Computed values

r²SCAN+U gives the (10-12) surface of NiAs2O6 in P-31m (ending in O over As, from the bulk band edges) a surface ionisation energy of 8.25 eV.